With DFT-r2SCAN, we obtain for AuNi2Mn in P4/mmm a stiffness coefficient c11 of 250 GPa, a stiffness coefficient c12 of 129 GPa, a stiffness coefficient c13 of 137 GPa, a stiffness coefficient c33 of 226 GPa, a stiffness coefficient c44 of 113 GPa and a stiffness coefficient c66 of 99.1 GPa.